trigonal LiO₆SbTe (No. 163) was studied in AMSET without the carriers' screening of phonons (r²SCAN's bands fitted to HSE06's, with spin-orbit coupling), where its Fröhlich scattering fraction for electrons in the impurity-free crystal at 600 K equals 98 %, its AMSET peak σS² along the most favourable axis divided by σS² along the least favourable axis at equal n-type doping and 600 K equals 1.6, its peak n-type thermoelectric power factor S²σ at 600 K along the most favorable axis, from AMSET equals 1.7 μW/(cm K²), its electrical conductivity at an electron concentration of 10¹⁹ cm⁻³ and 600 K (AMSET) equals 15 S/cm and its μ_n from AMSET at 600 K and 10¹⁹ electrons/cm³ equals 9 cm²/(V s). Ba3Ta2O7 (I4/mmm) was studied in r2SCAN, where its visible light transmittance of a 10 nm film equals 93 %, its bandwidth of hyperbolic dispersion equals 0.21 eV and its mean imaginary part of the interband dielectric function from 800 to 2500 nm equals 7.7. NaCaAlSi2O7 (P21) was studied in r²SCAN+SOC, where its valence-band spin splitting equals 0.00 meV and its conduction-band spin splitting equals 0.00 meV. orthorhombic thorium ruthenium phosphide ThRu₂P₂ (No. 62) was studied in r2SCAN, where its occupation n_6d per Th atom equals 2.9, its occupied Th 6d band centre relative to the VBM equals -3.30 eV, its occupation n_5f per Th atom equals 0.6, its occupied Th 5f band centre relative to the VBM equals -2.22 eV, its occupation n_4d per Ru atom equals 7.3 and its occupied Ru 4d band centre relative to the VBM equals -3.11 eV.